HSE06 gives Ti3Ni3PdAs4 (space group Pm) a calculated electronic band gap of 0.00 eV.
r²SCAN gives Gd₂TeO₆ (space group P2₁2₁2₁) a calculated electronic band gap of 3.91 eV.